First-principles data

Compound; Symmetry; Functional; Remark; K/G; v_l [km/s]; Shear sound velocity [km/s]; Average sound speed v_avg [km/s]; Debye temperature T_D [K]; Minimal lattice thermal conductivity (k_min) [W/(m K)]
monoclinic Cu4Ir2La3; C2/m, no. 12; r2SCAN; metallic, and in good metals electrons carry most of the heat; 4.11; 3.56; 1.53; 1.72; 186; 0.49
monoclinic Ba3In3Pd; C2/m, no. 12; r2SCAN; metallic, and in good metals electrons carry most of the heat; 2.66; 2.66; 1.33; 1.49; 135; 0.27
tetragonal CGeMgSc2; P4/mmm, no. 123; r2SCAN; metallic, and in good metals electrons carry most of the heat; 1.14; 7.57; 4.81; 5.29; 614; 1.5
tetragonal ordered AlSb0.5P0.5; I-42d, no. 122; r²SCAN+rVV10; -; 1.78; 6.00; 3.40; 3.78; 388; 0.85
monoclinic Ba2S4Ti; P2_1/c, no. 14; r²SCAN+rVV10; -; 2.49; 3.94; 2.02; 2.26; 223; 0.49
monoclinic AgAu8Pd2; C2/m, no. 12; r2SCAN; metallic, and in good metals electrons carry most of the heat; 5.14; 3.39; 1.33; 1.51; 175; 0.51
orthorhombic CeF2I2O6; Pna2_1, no. 33; r2SCAN; -; 2.89; 3.63; 1.76; 1.98; 238; 0.65
tetragonal BKN2Na2; I4/mmm, no. 139; r2SCAN; -; 5.11; 5.19; 2.04; 2.32; 279; 0.84
Ta4Nb5Rh; P4/mmm; r2SCAN; metallic, and in good metals electrons carry most of the heat; 4.22; 4.63; 1.96; 2.22; 254; 0.70
hexagonal Ca2P7Ru12; P-6, no. 174; r2SCAN; metallic, and in good metals electrons carry most of the heat; 2.27; 6.46; 3.41; 3.81; 468; 1.3
monoclinic P2Se6Zn2; C2/m, no. 12; r²SCAN+rVV10; -; 1.78; 3.41; 1.93; 2.15; 225; 0.50
orthorhombic CaCu5Mg7; Imm2, no. 44; r2SCAN; metallic, and in good metals electrons carry most of the heat; 2.26; 5.06; 2.67; 2.98; 341; 0.85
monoclinic Cr5KS8; C2/m, no. 12; r2SCAN; -; 1.57; 5.65; 3.32; 3.68; 414; 0.98
triclinic C10H8CoN8O2; P-1, no. 2; r²SCAN+rVV10; -; 1.97; 4.43; 2.44; 2.72; 375; 1.1
rhombohedral BiCaLaTe; R3m, no. 160; r²SCAN+rVV10; -; 1.65; 3.59; 2.08; 2.31; 211; 0.41
cubic Ni6Si2Yb3; Im-3m, no. 229; r2SCAN; metallic, and in good metals electrons carry most of the heat; 1.67; 4.64; 2.68; 2.97; 360; 0.92
trigonal AcBe2H8Li; P-3, no. 147; r2SCAN; -; 1.04; 3.92; 2.54; 2.79; 380; 1.0
rhombohedral Cu2SeY2; R-3m, no. 166; r2SCAN; metallic, and in good metals electrons carry most of the heat; 3.19; 4.34; 2.04; 2.30; 247; 0.61
Ni2InGeO6; P1; r²SCAN+U; -; 2.33; 6.94; 3.62; 4.05; 556; 1.7
Ba2Ca3Al5Sn; P-6m2; r2SCAN; metallic, and in good metals electrons carry most of the heat; 1.49; 4.62; 2.75; 3.04; 298; 0.61
trigonal BaMgPd2Zn2; P-3m1, no. 164; r2SCAN; metallic, and in good metals electrons carry most of the heat; 2.76; 3.72; 1.84; 2.06; 221; 0.53
orthorhombic BaCuSeTe2Y; Cmcm, no. 63; r²SCAN+rVV10; -; 1.62; 3.82; 2.22; 2.46; 240; 0.49
orthorhombic AlAuSc; Pnma, no. 62; r2SCAN; metallic, and in good metals electrons carry most of the heat; 2.32; 4.74; 2.48; 2.77; 312; 0.77
double perovskite Ba2NbO6Sc; Fm-3m, no. 225; r2SCAN; -; 1.59; 6.98; 4.08; 4.53; 559; 1.5